Computed values

[HSE06 hybrid DFT] beta-silicon nitride (space group P63/m, no. 176), complex formed by P on the Si site and Ge on the Si site (remark: Ge_Si–P_Si(-5) has rearranged away from the named sites; some electrons of Ge_Si–P_Si(-5) may be the host's own; Ge_Si–P_Si(-5) may not be converged; shallow levels aren't counted): lowest stable charge = -5 e
[HSE06 hybrid DFT] InGaZnO4 (space group P2/m), Mg on Zn's site next to a vacancy of In, an ordered alloy (remark: Mg_Zn–v_In(-3) can rearrange into a lower defect; Mg_Zn–v_In can rearrange into a lower defect; shallow levels aren't counted): lowest stable charge = -3 e
[HSE06 hybrid DFT] α-calcium fluoride, fluorine–calcium divacancy (remark: shallow levels aren't counted): lowest stable charge = -2 e
[HSE06 hybrid DFT] quartz-type germanium dioxide, complex formed by an O vacancy defect and Y on the Ge site (remark: the host may rearrange around Y_Ge–v_O(-1); shallow levels aren't counted): lowest stable charge = -1 e
[HSE06 hybrid DFT] baddeleyite (zirconia), complex formed by a Zr vacancy defect and F on the O site (remark: F_O–v_Zr can rearrange into a lower defect; shallow levels aren't counted): lowest stable charge = -3 e
[HSE06 hybrid DFT] monoclinic hafnium oxide, complex formed by Sr on the Hf site and La on the Hf site (remark: shallow levels aren't counted): lowest stable charge = -3 e
[HSE06 hybrid DFT] hexagonal lanthanum oxide (space group P-3m1, no. 164), complex formed by H at an interstitial site and Sr on the La site (remark: shallow levels aren't counted): lowest stable charge = -2 e
[HSE06 hybrid DFT] anatase TiO2 (space group I41/amd), vacancy of Ti next to interstitial H (remark: shallow levels aren't counted): lowest stable charge = -3 e
[HSE06 hybrid DFT] 4H-silicon carbide, complex formed by a Si vacancy defect and Al on the Si site (remark: Al_Si–v_Si(-4) may not be converged; Al_Si–v_Si can rearrange into a lower defect; shallow levels aren't counted): lowest stable charge = -4 e
[HSE06 hybrid DFT] wurtzite GaN (space group P63mc), Mn on Ga's site next to interstitial Ga (remark: Mn_Ga–Ga_i(+1) has rearranged away from the named sites; shallow levels aren't counted): lowest stable charge = 1 e